Computed values

Within GGA-PBEsol, orthorhombic CdLu6SiZn4 (Cmmm, #65) (remark: without LO-TO splitting) is found to have a top zone-centre optical mode of 254 cm-1.